Calculated properties

| Formula | Symmetry | Functional | Result |
|---|---|---|---|
| Ba3TiSn2O9 | P-3m1, No. 164 | r2SCAN meta-GGA | strongest Raman line 485 cm-1; strongest Raman line percent of area 60; strongest Raman line efficiency 99 ×10⁻⁹ per cm per sr; total Raman efficiency 170 ×10⁻⁹ per cm per sr; mean electronic permittivity 4.68 |
| MgZn4Ga4 | I4/mmm | r2SCAN meta-GGA | field gradient Vzz (Mg) 0.13 ×10²¹ V/m²; field gradient's asymmetry (Mg) 0.00; quadrupole coupling size (Mg) 0.648 MHz; highest NQR line (Mg) 0.194 MHz; field gradient Vzz (Zn) -0.87 ×10²¹ V/m²; field gradient's asymmetry (Zn) 0.29 |